First-principles data

At the HSE06+SOC level, holes in BaSc₂S₄ in Pnma shows a Seebeck coefficient (1e+18 cm⁻³ doping, 300 K) of 488 μV K⁻¹, a Seebeck coefficient (1e+19 cm⁻³ doping, 300 K) of 293 μV K⁻¹, a Seebeck coefficient (1e+20 cm⁻³ doping, 300 K) of 128 μV K⁻¹ and a Seebeck coefficient (1e+21 cm⁻³ doping, 300 K) of 44 μV K⁻¹. According to r2SCAN+U, Cs2Ni3PuF12 in C2/m has a number of 5f electrons per plutonium atom in filled states of 4.6, a Pu 5f-band center vs. VBM (occupied states) of -2.41 eV, a number of 2p electrons per fluorine atom in filled states of 5.6 and a F 2p-band center vs. VBM (occupied states) of -3.65 eV.